First-principles data

1. NaSr2CsCl6 (No. 146): BLYP cell volume V (hexagonal axes) 1062 Å³, number of formula units Z 3